Calculated properties

Within DFT-PBE, zinc-blende beryllium sulfide is found to have a conventional cell volume of 116.7 Å³, a number of formula units Z of 4 and a volume per atom of 14.59 Å³.
Within DFT (LDA), ordered Ge1.5Sn1.5N4 in P-6 is found to have a conventional cell volume (14 atoms) of 192.2 Å³.
HfTiO4 in Cmmm was studied in DFT-r2SCAN, where its conventional cell volume (12 atoms) equals 137.5 Å³.
Within PET-MAD-S 1.6 (machine-learned potential), Cd2Mg3S2Te3 in R3m is found to have a conventional cell volume (hexagonal axes) of 895.7 Å³ and a number of atoms in the cell of 30.
Cs2CuAsF6 in P4/mmm was studied in DFT-PBEsol, where its conventional cell volume (Z = 1) equals 175.6 Å³.
Within DFT-HSE06, Nb4Ta4SiGe3 in Amm2 is found to have a conventional cell volume of 407.8 Å³ and a number of formula units Z of 2.
Hf2TiNbO8 in P2/m was studied in DFT-PBE, where its conventional cell volume equals 144.7 Å³ and its number of atoms in the cell equals 12.
SiSn in Cm was studied in DFT-PBE, where its conventional cell volume equals 676.2 Å³ and its number of formula units Z equals 12.
Within PET-OMAD-S (machine-learned potential), LaY5O9 in Cm is found to have a conventional cell volume of 419.9 Å³ and a number of atoms in the cell of 30.
Within r2SCAN+rVV10, Eu3IBrF4 in I4mm is found to have a conventional cell volume (Z = 2) of 375.7 Å³.
Within SevenNet-l3i5 (machine-learned potential), hafnium oxide in P4_2/nmc is found to have a conventional cell volume (Z = 2) of 67.51 Å³.
Within DFT-PBEsol, Ba2Pd4AuBi3 in P-4m2 is found to have a conventional cell volume (Z = 1) of 246.5 Å³.
Ag2Si in P4/nmm was studied in vdW-DF2, where its conventional cell volume (6 atoms) equals 121.9 Å³.
IrPt2Te6 in C2/m was studied in vdW-DF-C09, where its conventional cell volume equals 447.4 Å³, its number of atoms in the cell equals 18 and its volume per atom equals 24.85 Å³.
Within DFT-PBEsol, Zr6ReBi2 in P-62m is found to have a conventional cell volume (Z = 1) of 198.7 Å³.
Within DFT (LDA), TlLiI2 in P4/mmm is found to have a conventional cell volume of 122.5 Å³ and a number of formula units Z of 1.
Within DFT-r2SCAN, CoIr2Te4 in Fd-3m is found to have a conventional cell volume of 1357 Å³ and a number of formula units Z of 8.
C10H10AuN2Te8 in P-1 was studied in rev-vdW-DF2, where its conventional cell volume equals 1118 Å³, its number of formula units Z equals 2 and its volume per atom equals 18.03 Å³.
Within r2SCAN+D3(BJ), ScZrIn in I4mm is found to have a conventional cell volume of 135.1 Å³ and a number of formula units Z of 2.
BeSnBi2 in P3m1 was studied in r2SCAN+rVV10, where its conventional cell volume equals 914.6 Å³ and its number of formula units Z equals 8.
niobium nitride in Pm-3m was studied in DFT-PBEsol, where its conventional cell volume equals 75.08 Å³ and its number of formula units Z equals 3.
BaSrTiO4 in I4mm was studied in MACE-MPA-0 (machine-learned potential), where its conventional cell volume equals 209.1 Å³ and its number of atoms in the cell equals 14.
ZrRu2O6 in Pmn2_1 was studied in DFT-r2SCAN, where its conventional cell volume (Z = 6) equals 607.5 Å³.
Hf4IrAu in P4/mmm was studied in PET-OMat-S (machine-learned potential), where its conventional cell volume (Z = 1) equals 118.5 Å³ and its volume per atom equals 19.75 Å³.